Simulation summary

CoPt2Cu (P4/mmm); SCAN (remark: other calculations of this phase find no net moment); net moment: 2.67 μB per formula unit